Computed values

Crystal  Symmetry  System  Method  Result
Au2(SeO3)2(SeO4)  Cmc2_1, #36  S_O, Wyckoff site 8b, x = 0.08, y = 0.04, z = 0.18  r2SCAN+rVV10 with HSE06 band edges  ZPL energy for electron capture by the +1 charge state 1.78 eV; reorganisation energy λ for electron capture by a centre of charge +1 0.41 eV; mean phonon energy of the q → q − 1 electron-capture transition with q = +1 51 meV; Huang–Rhys factor S (lower bound, electron capture, q = +1) 8.2; classical electron capture barrier ΔE_b (initial charge +1) 1.12 eV; emission peak energy for radiative electron capture in charge state +1 1.36 eV
BiSb3O8  C2, #5  (001)-plane biaxial strain: +3%, cell clamped out of plane  r2SCAN  minimum optical phonon frequency ω_min at the Γ point (imaginary modes negative) 47.29 cm-1; orientationally averaged electronic relative permittivity ε_r,∞ 4.896; orientationally averaged refractive index in the long-wavelength limit 2.213